compound & symmetry & method & result \\
\hline
LaPdSb & F-43m & r2SCAN+rVV10 & 5d-projected electron count per La site in the occupied bands 2.2; VBM-referenced center of mass of the occupied La 5d partial DOS -2.43 eV; 4f-projected electron count per La site in the occupied bands 0.2; VBM-referenced center of mass of the occupied La 4f partial DOS -2.37 eV; 4d-projected electron count per Pd site in the occupied bands 9.2; VBM-referenced center of mass of the occupied Pd 4d partial DOS -3.22 eV \\
Mn2FeSe4 & C2/m & r2SCAN meta-GGA & 3d-projected electron count per Mn site in the occupied bands 5.3; centre of gravity of the occupied Mn 3d states with respect to the Fermi energy -3.37 eV; 3d-projected electron count per Fe site in the occupied bands 6.3; centre of gravity of the occupied Fe 3d states with respect to the Fermi energy -3.93 eV; 4p-projected electron count per Se site in the occupied bands 4.8; centre of gravity of the occupied Se 4p states with respect to the Fermi energy -3.34 eV \\
CaPdO3 & Pnma & r2SCAN meta-GGA & 4d-projected electron count per Pd site in the occupied bands 7.9; VBM-referenced center of mass of the occupied Pd 4d partial DOS -3.83 eV; 2p-projected electron count per O site in the occupied bands 5.0; VBM-referenced center of mass of the occupied O 2p partial DOS -2.58 eV \\
V6FeNi & Pm-3 & r2SCAN meta-GGA & 3d-projected electron count per V site in the occupied bands 4.0; centre of gravity of the occupied V 3d states with respect to the Fermi energy -1.82 eV; 3d-projected electron count per Fe site in the occupied bands 6.8; centre of gravity of the occupied Fe 3d states with respect to the Fermi energy -2.24 eV; 3d-projected electron count per Ni site in the occupied bands 8.7; centre of gravity of the occupied Ni 3d states with respect to the Fermi energy -2.81 eV \\
Hf6ZrNb & Amm2 & r2SCAN meta-GGA & 5d-projected electron count per Hf site in the occupied bands 3.0; centre of gravity of the occupied Hf 5d states with respect to the Fermi energy -1.55 eV; 4d-projected electron count per Zr site in the occupied bands 3.1; centre of gravity of the occupied Zr 4d states with respect to the Fermi energy -1.48 eV; 4d-projected electron count per Nb site in the occupied bands 4.5; centre of gravity of the occupied Nb 4d states with respect to the Fermi energy -1.48 eV \\
CuScAs2O7 & C2 & r2SCAN meta-GGA & 4p-projected electron count per As site in the occupied bands 1.1; VBM-referenced center of mass of the occupied As 4p partial DOS -7.97 eV; 2p-projected electron count per O site in the occupied bands 4.8; VBM-referenced center of mass of the occupied O 2p partial DOS -5.63 eV \\
TcOCl2 & C2/m & r2SCAN+rVV10 & 4d-projected electron count per Tc site in the occupied bands 5.2; centre of gravity of the occupied Tc 4d states with respect to the Fermi energy -3.47 eV; 2p-projected electron count per O site in the occupied bands 4.7; centre of gravity of the occupied O 2p states with respect to the Fermi energy -5.00 eV; 3p-projected electron count per Cl site in the occupied bands 5.3; centre of gravity of the occupied Cl 3p states with respect to the Fermi energy -4.08 eV \\
ZrNb2Ge2 & P4/mbm & r2SCAN meta-GGA & 4d-projected electron count per Zr site in the occupied bands 3.0; centre of gravity of the occupied Zr 4d states with respect to the Fermi energy -2.25 eV; 4d-projected electron count per Nb site in the occupied bands 4.4; centre of gravity of the occupied Nb 4d states with respect to the Fermi energy -2.50 eV; 4s-projected electron count per Ge site in the occupied bands 1.2; centre of gravity of the occupied Ge 4s states with respect to the Fermi energy -9.81 eV \\
MgRuSn & P4/nmm & r2SCAN meta-GGA & 4d-projected electron count per Ru site in the occupied bands 7.8; centre of gravity of the occupied Ru 4d states with respect to the Fermi energy -1.74 eV; 5s-projected electron count per Sn site in the occupied bands 1.5; centre of gravity of the occupied Sn 5s states with respect to the Fermi energy -7.39 eV; 5p-projected electron count per Sn site in the occupied bands 3.1; centre of gravity of the occupied Sn 5p states with respect to the Fermi energy -2.68 eV \\
SnVSe2 & P63/mmc & r2SCAN meta-GGA & 5s-projected electron count per Sn site in the occupied bands 1.7; centre of gravity of the occupied Sn 5s states with respect to the Fermi energy -6.56 eV; 5p-projected electron count per Sn site in the occupied bands 2.1; centre of gravity of the occupied Sn 5p states with respect to the Fermi energy -3.22 eV; 3d-projected electron count per V site in the occupied bands 3.9; centre of gravity of the occupied V 3d states with respect to the Fermi energy -2.11 eV \\
C12H12N2O16Yb2 & P-1 & r2SCAN+rVV10 & 2p-projected electron count per N site in the occupied bands 3.1; VBM-referenced center of mass of the occupied N 2p partial DOS -4.55 eV; 1s-projected electron count per H site in the occupied bands 0.5; VBM-referenced center of mass of the occupied H 1s partial DOS -5.37 eV; 5d-projected electron count per Yb site in the occupied bands 1.2; VBM-referenced center of mass of the occupied Yb 5d partial DOS -4.44 eV \\
Ba2Pd6SnB & R-3m & r2SCAN meta-GGA & 5p-projected electron count per Ba site in the occupied bands 6.0; centre of gravity of the occupied Ba 5p states with respect to the Fermi energy -13.46 eV; 4d-projected electron count per Pd site in the occupied bands 9.4; centre of gravity of the occupied Pd 4d states with respect to the Fermi energy -2.97 eV; 5s-projected electron count per Sn site in the occupied bands 1.5; centre of gravity of the occupied Sn 5s states with respect to the Fermi energy -7.89 eV \\
K8Au2OSe & Cmmm & r2SCAN meta-GGA & 3p-projected electron count per K site in the occupied bands 5.9; centre of gravity of the occupied K 3p states with respect to the Fermi energy -15.39 eV; 5d-projected electron count per Au site in the occupied bands 9.9; centre of gravity of the occupied Au 5d states with respect to the Fermi energy -3.92 eV; 2p-projected electron count per O site in the occupied bands 5.4; centre of gravity of the occupied O 2p states with respect to the Fermi energy -1.70 eV \\
Sc6WBi2 & P-62m & r2SCAN meta-GGA & 6p-projected electron count per Bi site in the occupied bands 4.1; centre of gravity of the occupied Bi 6p states with respect to the Fermi energy -3.04 eV \\
Ta6VOs & I4/mmm & r2SCAN meta-GGA & 5d-projected electron count per Ta site in the occupied bands 4.0; centre of gravity of the occupied Ta 5d states with respect to the Fermi energy -2.06 eV; 3d-projected electron count per V site in the occupied bands 3.9; centre of gravity of the occupied V 3d states with respect to the Fermi energy -1.40 eV; 5d-projected electron count per Os site in the occupied bands 6.9; centre of gravity of the occupied Os 5d states with respect to the Fermi energy -3.19 eV \\
Zn4Mn5Te3O18 & C2/c & r2SCAN+U & 3d-projected electron count per Zn site in the occupied bands 9.9; VBM-referenced center of mass of the occupied Zn 3d partial DOS -5.71 eV; 3d-projected electron count per Mn site in the occupied bands 5.2; VBM-referenced center of mass of the occupied Mn 3d partial DOS -2.46 eV; 5s-projected electron count per Te site in the occupied bands 0.7; VBM-referenced center of mass of the occupied Te 5s partial DOS -10.98 eV \\
Rh4Zn3Ge & P4/mmm & r2SCAN meta-GGA & 4p-projected electron count per Ge site in the occupied bands 2.9; centre of gravity of the occupied Ge 4p states with respect to the Fermi energy -4.64 eV \\
YCuSn & P63mc & r2SCAN meta-GGA & 5p-projected electron count per Sn site in the occupied bands 3.3; centre of gravity of the occupied Sn 5p states with respect to the Fermi energy -2.72 eV \\
CsAcZnO3 & P21/m & r2SCAN meta-GGA & 5f-projected electron count per Ac site in the occupied bands 0.5; VBM-referenced center of mass of the occupied Ac 5f partial DOS -1.21 eV; 2p-projected electron count per O site in the occupied bands 5.0; VBM-referenced center of mass of the occupied O 2p partial DOS -1.28 eV \\
CoTi4S8 & C2/m & r2SCAN meta-GGA & 3d-projected electron count per Co site in the occupied bands 7.6; centre of gravity of the occupied Co 3d states with respect to the Fermi energy -2.11 eV; 3d-projected electron count per Ti site in the occupied bands 2.7; centre of gravity of the occupied Ti 3d states with respect to the Fermi energy -3.55 eV; 3p-projected electron count per S site in the occupied bands 4.6; centre of gravity of the occupied S 3p states with respect to the Fermi energy -3.83 eV \\
Pb3Fe2(PO4)4 & P21/c & r2SCAN+U & 3p-projected electron count per P site in the occupied bands 1.0; VBM-referenced center of mass of the occupied P 3p partial DOS -5.07 eV; 2p-projected electron count per O site in the occupied bands 5.1; VBM-referenced center of mass of the occupied O 2p partial DOS -2.91 eV \\
Sr2Pd6GaGe & C2/m & r2SCAN meta-GGA & 4s-projected electron count per Ge site in the occupied bands 1.4; centre of gravity of the occupied Ge 4s states with respect to the Fermi energy -9.32 eV; 4p-projected electron count per Ge site in the occupied bands 2.9; centre of gravity of the occupied Ge 4p states with respect to the Fermi energy -3.38 eV \\
Ca2LaCu2GaO7 & P1 & r2SCAN+U & 4s-projected electron count per Ga site in the occupied bands 0.5; VBM-referenced center of mass of the occupied Ga 4s partial DOS -6.25 eV; 4p-projected electron count per Ga site in the occupied bands 0.8; VBM-referenced center of mass of the occupied Ga 4p partial DOS -3.97 eV; 2p-projected electron count per O site in the occupied bands 5.1; VBM-referenced center of mass of the occupied O 2p partial DOS -2.84 eV \\
MnSbSe2 & P21/m & r2SCAN+rVV10 & 4p-projected electron count per Se site in the occupied bands 4.6; centre of gravity of the occupied Se 4p states with respect to the Fermi energy -3.33 eV \\
Ag2SnSe3 & Imm2 & r2SCAN+rVV10 & 4d-projected electron count per Ag site in the occupied bands 9.8; centre of gravity of the occupied Ag 4d states with respect to the Fermi energy -3.72 eV; 5s-projected electron count per Sn site in the occupied bands 1.3; centre of gravity of the occupied Sn 5s states with respect to the Fermi energy -8.62 eV; 5p-projected electron count per Sn site in the occupied bands 2.0; 4p-projected electron count per Se site in the occupied bands 4.7 \\
Sc3Pd4Cu & R-3m & r2SCAN meta-GGA & 3d-projected electron count per Sc site in the occupied bands 1.7; centre of gravity of the occupied Sc 3d states with respect to the Fermi energy -2.71 eV; 4d-projected electron count per Pd site in the occupied bands 9.3; centre of gravity of the occupied Pd 4d states with respect to the Fermi energy -3.67 eV; 3d-projected electron count per Cu site in the occupied bands 9.8; centre of gravity of the occupied Cu 3d states with respect to the Fermi energy -2.53 eV \\
lanthanum niobate & Cmc21 & r2SCAN meta-GGA & 5d-projected electron count per La site in the occupied bands 1.0; VBM-referenced center of mass of the occupied La 5d partial DOS -2.44 eV; 4f-projected electron count per La site in the occupied bands 0.2; VBM-referenced center of mass of the occupied La 4f partial DOS -1.32 eV; 4d-projected electron count per Nb site in the occupied bands 2.5; VBM-referenced center of mass of the occupied Nb 4d partial DOS -3.46 eV \\
HgCo(CO3)2 & R-3 & r2SCAN+U & 5d-projected electron count per Hg site in the occupied bands 9.9; VBM-referenced center of mass of the occupied Hg 5d partial DOS -5.17 eV; 3d-projected electron count per Co site in the occupied bands 7.2; VBM-referenced center of mass of the occupied Co 3d partial DOS -2.55 eV; 2p-projected electron count per C site in the occupied bands 1.4; VBM-referenced center of mass of the occupied C 2p partial DOS -6.93 eV \\
HoH2 & Fm-3m & r2SCAN meta-GGA & 5d-projected electron count per Ho site in the occupied bands 2.1; centre of gravity of the occupied Ho 5d states with respect to the Fermi energy -3.26 eV; 1s-projected electron count per H site in the occupied bands 1.2; centre of gravity of the occupied H 1s states with respect to the Fermi energy -5.17 eV \\
HfZrTiPd4As4 & Pm & r2SCAN meta-GGA & 4d-projected electron count per Pd site in the occupied bands 9.2; centre of gravity of the occupied Pd 4d states with respect to the Fermi energy -3.73 eV; 4s-projected electron count per As site in the occupied bands 1.6; centre of gravity of the occupied As 4s states with respect to the Fermi energy -12.04 eV; 4p-projected electron count per As site in the occupied bands 3.7; centre of gravity of the occupied As 4p states with respect to the Fermi energy -4.12 eV \\
SbSiSe3 & R-3 & r2SCAN+rVV10 & 5s-projected electron count per Sb site in the occupied bands 2.0; VBM-referenced center of mass of the occupied Sb 5s partial DOS -8.71 eV; 5p-projected electron count per Sb site in the occupied bands 2.4; 3p-projected electron count per Si site in the occupied bands 2.4; 4p-projected electron count per Se site in the occupied bands 4.4; VBM-referenced center of mass of the occupied Se 4p partial DOS -3.30 eV \\
W2Ru3Ga & P4/mmm & r2SCAN meta-GGA & 5d-projected electron count per W site in the occupied bands 4.7; centre of gravity of the occupied W 5d states with respect to the Fermi energy -3.04 eV; 4d-projected electron count per Ru site in the occupied bands 7.3; centre of gravity of the occupied Ru 4d states with respect to the Fermi energy -2.81 eV; 4s-projected electron count per Ga site in the occupied bands 1.0; centre of gravity of the occupied Ga 4s states with respect to the Fermi energy -7.71 eV \\